Calculated properties

According to r2SCAN, a (001)-oriented orthorhombic Gd2OSe2 surface (space group Pnma) (top layer Se, then Gd, Gd, O, Se and Se) has a Δz of surface Se (positive away from the slab center) of -0.10 Å.
According to r2SCAN, orthorhombic intermetallic NiPd6In5 (space group Immm) has a DOS at the Fermi level of 0.39 per eV per atom.
According to r2SCAN with HSE06 band edges, N on S's site in BiRhS (space group P213) has a ZPL energy for electron capture by the 0 charge state of 0.47 eV, a relaxation energy E_rel (electron capture, initial charge 0) of 0.40 eV, an average phonon energy for electron capture in charge state 0 of 22 meV, a lower bound on the Huang–Rhys factor S for electron capture in charge state 0 of 18.3 and a classical energy barrier to non-radiative electron capture by the defect in charge state 0 of 0.00 eV.
At the r2SCAN level, orthorhombic intermetallic V2RuRh (space group Amm2) shows a bare plasma frequency ω_pl of 3.41 eV, a v_F,rms of 3.17 ×10⁵ m/s, a ρλ of 14.2 ×10⁻¹⁶ Ω m², a lowest free-carrier plasma energy of 2.87 eV, a maximum Drude plasma frequency of 4.14 eV and an electrical resistivity times electron mean free path (ρ·λ) for transport along the best axis of 9.62 ×10⁻¹⁶ Ω m².
At the r2SCAN level, hexagonal elemental tantalum (space group P63/mmc) shows a DOS at the Fermi level of 0.45 per eV per atom.
At the r2SCAN level, tetragonal Mg2SnSiN4 (space group I-42m) (T = 600 K) shows a lattice component of thermal conductivity (κ_l) of 21 W/(m K), an isotopically pure lattice thermal conductivity of 23 W/(m K), a lattice thermal conductivity at a crystallite size of 100 nm of 12 W/(m K), a phonon thermal diffusivity D_ph of 7.0 mm²/s, a heat capacity at constant volume (C_v) of 3.05 MJ/(m³ K) and a heat-capacity-weighted relative anharmonic linewidth (% of phonon frequency) of 0.86.
According to r2SCAN+U+rVV10, trigonal thallium manganese scandium bromide TlMnScBr6 (space group P-31c) has a magnitude of the Br quadrupole coupling constant of 96.1 MHz and a highest nuclear quadrupole resonance frequency of bromine of 48.4 MHz.
At the r2SCAN+U level, TiNb3O6 (space group R-3) (at 600 K) shows a frequency at which the normalised accumulated lattice thermal conductivity for 100 nm crystallites reaches 50% of 78 1/cm and a frequency at which the normalised accumulated lattice thermal conductivity for 100 nm crystallites reaches 90% of 196 1/cm.
At the r2SCAN+U level, triclinic CoFe(PO4)2 (space group P1) shows a magnetic moment per atom of 0.03 Bohr magnetons per atom.
According to r2SCAN with HSE06 band edges, Al on Mg's site in Ba2Mg3F10 (space group C2/m) (site 4i at 0.32 0 0.98) has a number of unpaired electrons (q = +1) of 0.00, a number of unpaired electrons (q = 0) of 1 and a number of unpaired electrons (q = -1) of 0.00.
According to r2SCAN, antifluorite dilithium selenide has a phonon frequency ω of the mode with the highest Raman intensity of 350 1/cm, a strongest Raman peak area as % of total spectral area of 100, a Raman scattering efficiency of the most intense mode of 55 ×10⁻⁹ per cm per sr, a total Raman scattering efficiency of 55 ×10⁻⁹ per cm per sr and an average electronic dielectric constant of 4.01.
According to r2SCAN+rVV10, cubic strontium silver arsenide Sr2AgAs (space group Fm-3m) has a compression modulus of 43 GPa.
At the r2SCAN, from the Fermi surface level, TiWSi (space group Pnma) shows an average Drude plasma frequency of 3.26 eV.
At the r2SCAN level, tetragonal intermetallic Nb2TiAu2 (space group I4/mmm) shows a near-Fermi-level density of states (DOS, window half-width ≈ 0.2 eV) of 0.882 states/eV per atom, a directionally averaged bare plasma frequency of 4.075 eV, a free-carrier plasma energy in the ab plane of 4.546 eV, a Drude ħω_p (c-axis component) of 2.916 eV, a ρ_0λ averaged over transport directions of 11.29 10⁻¹⁶ Ω m² and a basal-plane ρλ of 9.176 10⁻¹⁶ Ω m².
According to r2SCAN, trigonal sodium strontium copper phosphide NaSr17Cu18P18 (space group P-3m1) has a density of 4.80 g cm⁻³, an E_hull (compound itself excluded from the hull) of -4 meV per atom, an E_coh per atom of 3.94 eV/atom and a D(E_F) of 0.09 per eV per atom.
At the r2SCAN+rVV10 level, tetragonal La7SiBi2N2 (space group I4/mmm) shows a DOS at the Fermi level of 0.75 per eV per atom.
According to HSE06, ZnSiF6 (space group R-3) has a computed direct gap E_g^dir of 8.77 eV and a computed E_gap with SO coupling of 8.60 eV.
At the r2SCAN level, trigonal BaCa2MgSi2O8 (space group P-3m1) shows an electron effective mass for density of states calculations of 0.45 m_0, a 300 K effective density of conduction-band states N_C of 7.7e+18 cm⁻³, a CB1–CB2 separation of 0.39 eV, a hole effective mass of 2.3 m_0, a valence-band density-of-states effective mass of 4.1 m_0 and an effective density of states in the valence band at room temperature of 2e+20 cm⁻³.
At the r2SCAN+SOC level, YMg4Co (space group Pmma) shows a m_orb(Co) for M ∥ b of 0.065 μ_B, an Y orbital moment for magnetization along the c axis of 0.000 μ_B and a Co orbital moment for magnetization along the c axis of 0.077 μ_B.
At the r2SCAN+rVV10 level, Ge(111) covered by YTaO4(010) shows a W_sep of 0.697 J/m2, a closest atomic contact across the interface of 2.05 Å and an interface dipole of -0.837 eV.
At the HSE06, corrected for spin-orbit coupling level, monoclinic cesium mercury iodide Cs2Hg3I8 (space group Cm) (remark: it relaxed far from the starting structure) shows a computed direct gap E_g^dir of 2.54 eV.
According to r2SCAN+rVV10 with HSE06 band edges, I-4 ZnAl2Se4(100) on Ia-3 La2O3(110) has a hole barrier from ZnAl2Se4 into La2O3 of -1.98 eV and an electron barrier from La2O3 into ZnAl2Se4 of -3.67 eV.
At the r2SCAN level, BaCr2As2 (space group I4/mmm) shows an average on-site harmonic force constant for barium of 53 N/m, an average on-site harmonic force constant for chromium of 119 N/m and an average on-site harmonic force constant for arsenic of 121 N/m.
According to r2SCAN, Sc substituting for Al in tau-MnAl (space group P4/mmm) (1 in 16) has a substitutional energy of 0.97 eV.